griceite (LiF) by revPBE (remark: doubtful) -> orientationally averaged effective hole mass (harmonic average) 2.376 m_0
Al2PSb (P3m1), at 2 GPa by PBEsol (remark: doubtful: the gap is so narrow that the bands may be inverted) -> orientationally averaged effective hole mass (harmonic average) 0.268 m_0